cubic BaSr3Ga (Pm-3m, No. 221)
functional: r²SCAN
field gradient Vzz (Ba): 0.00 ×10²¹ V/m²
field gradient Vzz (Sr): -10.7 ×10²¹ V/m²
field gradient's asymmetry (Sr): 0.00
quadrupole coupling size (Sr): 78.8 MHz
highest NQR line (Sr): 13.1 MHz
field gradient Vzz (Ga): 0.00 ×10²¹ V/m²

Sr2MgTeO6 (C2/m)
functional: r²SCAN
remark: without LO-TO splitting
highest zone-center phonon frequency: 773 cm⁻¹

trigonal ordered Mg0.2Zn0.8Te (P3m1, No. 156), absolute temperature 300 K
functional: r²SCAN+rVV10
lattice thermal conductivity (a): 12 W/(m K)
lattice thermal conductivity (b): 12 W/(m K)
lattice thermal conductivity (c): 7.6 W/(m K)

PtTe2/Mo0.75W0.25Se2 vdW heterojunction
functional: r²SCAN+rVV10
binding energy: 15.86 meV/Å²
spacing: 3.644 Å
interface dipole: 0.005 eV

trigonal Cu4Ge2HI4Br (P3m1, No. 156)
functional: r²SCAN with independent particles and HSE06's gap
spread of the onset of absorption between polarisations: 1.08 eV
electronic permittivity by independent particles: 6.02
limiting solar efficiency of a film 500 nm thick: 16.7 %
absorption coefficient at 589 nm: 4.60 per μm

tetragonal TlAuS2 (I-42d, No. 122)
functional: HSE06 with spin-orbit coupling
band gap by HSE06 with spin-orbit coupling: 0.12 eV
inversion energy by HSE06 (negative if inverted): -1.09 eV
topological band gap by HSE06: 0.12 eV

Sc6Rh2Al (Immm)
functional: r²SCAN
electrons per atom (filled shells, Sc 3d): 1.8
band centre from the Fermi level (filled shells, Sc 3d): -1.59 eV
electrons per atom (filled shells, Rh 4d): 8.5
band centre from the Fermi level (filled shells, Rh 4d): -2.99 eV
electrons per atom (filled shells, Al 3p): 2.8
band centre from the Fermi level (filled shells, Al 3p): -1.94 eV

rhombohedral LaYO2 (R-3m, No. 166)
functional: r²SCAN + spin-orbit coupling
remark: The undoped crystal's own electrons and holes change the coefficient by 10 μV/K or more up to 10²⁰ per cm³ at 300 K, up to 10²¹ at 600 K and up to 10²¹ at 900 K, and the second set's often at heavier doping and lower temperature too. Those values, of which some even have their sign reversed, hang on the overlap, and on giving electrons and holes the same relaxation time. r2SCAN can close a real gap. HSE06 gives these bands no gap
undoped conductivity over relaxation time (300 K): 35 ×10¹⁸ per Ω m s
undoped conductivity over relaxation time (600 K): 45 ×10¹⁸ per Ω m s
undoped conductivity over relaxation time (900 K): 56 ×10¹⁸ per Ω m s

cubic HoSb (Fm-3m, No. 225)
functional: r²SCAN+rVV10
interband ε2 (3 eV): 11
interband ε2 (5 eV): 13

monoclinic AuCl3 (P2_1/c, No. 14)
functional: r²SCAN+rVV10
energy above hull: 0.0 meV/atom
cohesive energy: 2.39 eV/atom
density: 4.91 g/cm³
formation energy with spin-orbit coupling: -0.468 eV/atom
experiment: density 4.7 g/cm³, formation enthalpy -118 kJ/mol (monoclinic, 298.15 K)

trigonal ScAlTeO6 (P-31c, No. 163), nitrogen atom occupying an oxygen lattice site (N_O)
functional: r²SCAN with HSE06 band edges
zero phonon line (hole capture at charge -1): 2.91 eV
relaxation energy (hole capture at charge -1): 1.14 eV
mean phonon energy (hole capture at charge -1): 63 meV
lower bound on the Huang Rhys factor (hole capture at charge -1): 18.0
classical barrier to nonradiative capture (hole capture at charge -1): 0.69 eV
emission peak if radiative (hole capture at charge -1): 1.78 eV

triclinic C7H11MnN5O7 (P-1, No. 2)
functional: r²SCAN+rVV10
mean spins with what they induce (Mn): 5 μB